DFT results

We ran r2SCAN with HSE06 band edges on interstitial F in hexagonal RbMgF3 [P63/mmc] (in the growth that favours it most) and found that its formation energy at the VBM for charge state 0 is 2.43 eV and its formation energy at the VBM for charge state -1 is 5.74 eV.
We ran r2SCAN with HSE06 band edges on N_{S} in HgCu2SiSe2S2 [Fmm2, no. 42] (in the growth that favours it most) and found that its formation energy at the VBM for charge state 0 is 3.48 eV and its formation energy at the VBM for charge state -1 is 3.52 eV.
When Cl_{O} in O3-RhNaO2 (in the growth that favours it most) is calculated with r2SCAN with HSE06 band edges (remark: further charges may be stable), the formation energy at the VBM for charge state +1 is 1.71 eV and the formation energy at the VBM for charge state 0 is 3.81 eV.
We ran r2SCAN with HSE06 band edges on Er on the Ag site in cubic AuAg$_{3}$SeS [I2$_{1}$3] (Wyckoff position 12b at (0.86, 0, 0.25), most favourable chemical potential limit for the defect) (remark: further charges may be stable) and found that its formation energy at the VBM for charge state +2 is 0.51 eV, its formation energy at the VBM for charge state +1 is 1.48 eV and its formation energy at the VBM for charge state 0 is 2.48 eV.
We ran r2SCAN with HSE06 band edges on Li vacancy in LiB13C2 [Imma] (in the growth that favours it most) and found that its formation energy at the VBM for charge state 0 is 1.10 eV and its formation energy at the VBM for charge state -1 is 1.26 eV.
We ran r2SCAN with HSE06 band edges on Zr on Sc's site in CaSc2O4 [Fd-3m] (in the growth that favours it most) (remark: further charges may be stable) and found that its formation energy at the VBM for charge state +1 is -4.23 eV.
We ran r2SCAN+rVV10 with HSE06 band edges on Se_{In} in indium sesquiselenide (In2Se3) [Imm2, no. 44] (in the growth that favours it most) and found that its formation energy at the VBM for charge state +1 is 1.36 eV, its formation energy at the VBM for charge state 0 is 1.52 eV and its formation energy at the VBM for charge state -1 is 2.00 eV.
We ran r2SCAN with HSE06 band edges on Y_{Sn} in SnYF7 [P2_1/c, no. 14] (in the growth that favours it most) (remark: further charges may be stable) and found that its formation energy at the VBM for charge state -1 is 4.36 eV.
We ran r2SCAN+rVV10 with HSE06 band edges on V_{Rb} in RbSbS2 [P-1, no. 2] (site 2i at 0.21 0.89 0.08, in the growth that favours it most) and found that its formation energy at the VBM for charge state +1 is 0.18 eV and its formation energy at the VBM for charge state -1 is 1.66 eV.
We ran r2SCAN with HSE06 band edges on interstitial N in Zn2TaN3 [Cmc21] (in equilibrium with the phases into which the crystal would decompose) and found that its formation energy at the VBM for charge state -3 is 12.21 eV.
We ran r2SCAN with HSE06 band edges on Ca_{Ag} in Ag2CaO4 [I4_1/a, no. 88] (in equilibrium with the phases into which the crystal would decompose) (remark: further charges may be stable) and found that its formation energy at the VBM for charge state -1 is 3.90 eV.
When interstitial F in LiTaF6 [R-3] (in the growth that favours it most) is calculated with r2SCAN with HSE06 band edges, the formation energy at the VBM for charge state +1 is 0.47 eV, the formation energy at the VBM for charge state 0 is 1.91 eV and the formation energy at the VBM for charge state -1 is 5.19 eV.
We ran r2SCAN with HSE06 band edges on Si on B's site in Na2BeB2O5 [C2/c] (in the growth that favours it most) and found that its formation energy at the VBM for charge state +1 is -2.56 eV, its formation energy at the VBM for charge state 0 is 2.46 eV and its formation energy at the VBM for charge state -1 is 6.79 eV.
When Al on N's site in ScAl7N8 [Cm] (site 4b at 0.03 0.26 0.18, in the growth that favours it most) is calculated with r2SCAN with HSE06 band edges (remark: further charges may be stable), the formation energy at the VBM for charge state -2 is 17.74 eV.
When Te_{i} in yttrium oxytelluride (Y2O2Te) [I4/mmm, no. 139] (in the growth that favours it most) is calculated with r2SCAN with HSE06 band edges (remark: further charges may be stable), the formation energy at the VBM for charge state 0 is 1.91 eV.
When F_{S} in Cd4Te2SeS [I-42m, no. 121] (in the growth that favours it most) is calculated with r2SCAN+rVV10 with HSE06 band edges, the formation energy at the VBM for charge state +1 is 0.03 eV and the formation energy at the VBM for charge state -1 is 2.47 eV.
When Sr_{Ag} in Ga2Ag2TeS3 [C2, no. 5] (in the growth that favours it most) is calculated with r2SCAN with HSE06 band edges, the formation energy at the VBM for charge state +1 is 0.34 eV, the formation energy at the VBM for charge state 0 is 2.24 eV and the formation energy at the VBM for charge state -1 is 4.33 eV.
When Nd_{Sr} in MgSrSbF [P4/nmm, no. 129] (in the growth that favours it most) is calculated with r2SCAN with HSE06 band edges (remark: further charges may be stable), the formation energy at the VBM for charge state +1 is -0.40 eV and the formation energy at the VBM for charge state 0 is 0.97 eV.
We ran r2SCAN with HSE06 band edges on interstitial Sr in Sr2Zr3O8 [C2/m] (in the growth that favours it most) (remark: further charges may be stable) and found that its formation energy at the VBM for charge state +2 is -6.16 eV and its formation energy at the VBM for charge state +1 is -1.65 eV.
When Al_{i} in AlGaN2 [Pmc2_1, no. 26] (in the growth that favours it most) is calculated with r2SCAN with HSE06 band edges (remark: further charges may be stable), the formation energy at the VBM for charge state +3 is -0.07 eV.
We ran r2SCAN with HSE06 band edges on Eu_{La} in orthorhombic lanthanum orthotantalate (in the growth that favours it most) (remark: The perfect crystal gains by a distortion that a defect or a carrier set off in another calculation, so it is probably unstable at 0 K, and these numbers are for the undistorted form) and found that its formation energy at the VBM for charge state 0 is -0.05 eV, its formation energy at the VBM for charge state -1 is 3.42 eV and its formation energy at the VBM for charge state -2 is 8.46 eV.
When K_{Ba} in MgCaBaSbP [Cmc2_1, no. 36] (in the growth that favours it most) is calculated with r2SCAN+rVV10 with HSE06 band edges, the formation energy at the VBM for charge state 0 is 1.40 eV and the formation energy at the VBM for charge state -1 is 1.44 eV.
We ran r2SCAN+rVV10 with HSE06 band edges on N_{Te} in ZnMgLa2Te5 [Cmc2_1, no. 36] (site 4a at 0 0.29 0.02, in the growth that favours it most) (remark: further charges may be stable) and found that its formation energy at the VBM for charge state +1 is 2.45 eV and its formation energy at the VBM for charge state -1 is 2.59 eV.
We ran r2SCAN with HSE06 band edges on V_{Cl} in Sr2CN2Cl2 [C2/m, no. 12] (in the growth that favours it most) and found that its formation energy at the VBM for charge state +1 is -3.06 eV, its formation energy at the VBM for charge state 0 is 0.63 eV, its formation energy at the VBM for charge state -1 is 5.41 eV and its formation energy at the VBM for charge state -2 is 11.11 eV.
When H_{i} in RbZn4B3O9 [P2/c, no. 13] (in the growth that favours it most) is calculated with r2SCAN with HSE06 band edges, the formation energy at the VBM for charge state +1 is -1.77 eV and the formation energy at the VBM for charge state -1 is 5.37 eV.
We ran r2SCAN+rVV10 with HSE06 band edges on H_{i} in dialuminum triselenide (Al2Se3) [Cc, no. 9] (in the growth that favours it most) and found that its formation energy at the VBM for charge state +1 is 0.02 eV and its formation energy at the VBM for charge state -1 is 3.03 eV.
When Ga_{Zn} in AlGaZnO4 [Imma, no. 74] (in the growth that favours it most) is calculated with r2SCAN with HSE06 band edges, the formation energy at the VBM for charge state +1 is -3.72 eV and the formation energy at the VBM for charge state 0 is 1.33 eV.
We ran r2SCAN with HSE06 band edges on interstitial H in Y4Zr3O12 [P-1] (in the growth that favours it most) (remark: further charges may be stable) and found that its formation energy at the VBM for charge state +1 is -1.92 eV and its formation energy at the VBM for charge state -1 is 5.12 eV.
When H_{i} in Bi4AgF13 [I-4, no. 82] (in the growth that favours it most) is calculated with r2SCAN with HSE06 band edges, the formation energy at the VBM for charge state +1 is -1.54 eV, the formation energy at the VBM for charge state 0 is 2.83 eV and the formation energy at the VBM for charge state -1 is 5.43 eV.
We ran r2SCAN with HSE06 band edges on V_{O} in YBS3O12 [C2/c, no. 15] (site 8f at 0.15 0.15 0.32, in the growth that favours it most) (remark: further charges may be stable) and found that its formation energy at the VBM for charge state +2 is -2.28 eV, its formation energy at the VBM for charge state +1 is -0.59 eV and its formation energy at the VBM for charge state 0 is 1.10 eV.
When Se_{Cd} in Cd4Te3Se [R3m, no. 160] (site 3a at 0 0 0.74, in the growth that favours it most) is calculated with r2SCAN+rVV10 with HSE06 band edges (remark: further charges may be stable), the formation energy at the VBM for charge state +2 is 1.81 eV, the formation energy at the VBM for charge state +1 is 1.74 eV and the formation energy at the VBM for charge state 0 is 1.90 eV.
When F_{O} in NbLi4KO5 [P-1, no. 2] (site 2i at 0.47 0.16 0.78, in the growth that favours it most) is calculated with r2SCAN with HSE06 band edges (remark: further charges may be stable), the formation energy at the VBM for charge state +1 is -2.81 eV and the formation energy at the VBM for charge state 0 is 1.51 eV.